Task: estimate the DFT (PBEsol) result for monoclinic LaY5Ir2O14 (lanthanum yttrium iridium oxide) in C2/m.
Answer: cell volume per atom 12.8 Å3/atom